Calculated properties

Sr2MnSi2O7 melilite, calculated at 300 K | r2SCAN+U | lattice thermal conductivity: 1.6 W/m·K | k_L (no isotope scattering): 1.6 W/m·K | lattice thermal conductivity including grain-boundary scattering (100 nm grains): 1.3 W/m·K | phonon thermal diffusivity: 0.75 mm²/s | C_V per unit volume: 2.09 MJ/(m³ K) | heat-capacity-weighted phonon–phonon linewidth in per cent of frequency: 4.7